Simulation summary

antifluorite K2S, +3% uniaxial strain along [111]; HSE06@PBE; calculated band gap: 3.30 eV
RuV10 [C2/m], +2% biaxial strain in the (001) plane; DFT (PBEsol); calculated band gap: 0.00 eV
Ba2RbP5O15 [Pc], on the r2SCAN structure; CAM-B3LYP; calculated band gap: 10.27 eV
AlNiCrTi [F-43m], +2.4% uniaxial strain along [001], other dimensions held; PBEsol+DMFT; calculated band gap: 0.00 eV
ZnLi2GeTe4 [I-42m]; HSE06 hybrid DFT; calculated band gap: 1.26 eV
Ta2V0.75Mg0.25O6 [P42/mnm], random alloy; HSE06 hybrid DFT; calculated band gap: 1.58 eV
AuRbGeSe3 [C2/m]; HSE06 hybrid DFT; calculated band gap: 1.69 eV
rock-salt ScP [Fm-3m]; r2SCAN meta-GGA; calculated band gap: 0.00 eV; vs measured: band gap 1.1 eV (p to d gap)
La2I2Cl [R-3m]; r²SCAN+rVV10; calculated band gap: 0.00 eV
InIr5Sc4 [P4/mmm]; r2SCAN meta-GGA; calculated band gap: 0.00 eV
MgSnF6 [Fm-3m], at 8 GPa; HSE06 hybrid DFT; calculated band gap: 8.11 eV
GaAuCd2Te4 [I-4]; HSE06 hybrid DFT; calculated band gap: 0.82 eV
Pd2RbF5 [Imma]; HSE06 hybrid DFT; calculated band gap: 2.57 eV
Pt2PdSb2 [R-3m], +2% uniaxial strain along [11-20]; revTPSS; calculated band gap: 0.00 eV
Sr2Te3 [P-1], on the lattice of Sr2Se3; HSE06 hybrid DFT; calculated band gap: 0.82 eV
BAl3P2As2 [Pmm2]; evGW@r²SCAN; calculated band gap: 1.68 eV